Simulation summary

HSE06+D3 gives monoclinic benzene (C6H6) (P21/c) (at 3 GPa) a calculated Eg (direct) of 5.179 eV.